Computed values

We ran MACE-MPA-0 (machine-learned potential) on BeLi2SiTe4 [I-42m] and found that its volume of the unit cell is 442.3 Å³ and its number of atoms in the cell is 16.
We ran PBEsol on Li6Cl5I [Cmmm] and found that its volume of the unit cell (Z = 2) is 437.2 Å³.
We ran PBEsol, at 300 K with vibrations, on the crystal relaxed again in that on rhombohedral tetraboron carbide and found that its volume of the unit cell (hexagonal axes) is 333.9 Å³ and its number of atoms in the cell is 45.
We ran MACE-MPA-0 (machine-learned potential) on Fe2CoNi3 [Cmmm] and found that its volume of the unit cell is 135.6 Å³ and its number of atoms in the cell is 12.